{"compound": "Ba1 O6 Sr1 Zr2", "space_group": "Amm2, #38", "method": "rigid-ion Morse (force field)", "remark": "doubtful", "unit-cell volume [Å³]": 291.6, "number of atoms in the cell": 20}